Computed values

rock-salt BiSc was studied in r²SCAN with spin-orbit coupling, where its E_inv (r2SCAN, negative for inverted bands) equals -1.10 eV.